crystal & symmetry & system & theory & Ru Mössbauer shift δ (w.r.t. Ru metal) [mm/s] & electric quadrupole interaction parameter eQV_zz for ruthenium [mm/s] & V$_{zz}$(Ru) [×10²¹ V/m²] & Ru quadrupolar asymmetry parameter η$_{Q}$ \\
\hline
hexagonal As2 Ru3 Sc3 Si1 & No. 189 & 99Ru Mössbauer parameters & r2SCAN & -0.39 & 0.15 & 1.97 & 0.31 \\